Calculated properties

When In2Si2O7 in Fd-3m (at 15 GPa) is calculated with DFT-PBEsol, the hole mass (harmonic mean over directions) is 1.529 m_e.
When Ca3In3Si2TaO14 in P321 (on the lattice of Ca3Ga3Si2TaO14) is calculated with hybrid DFT (HSE06) (remark: doubtful), the hole mass (harmonic mean over directions) is 1.318 m_e.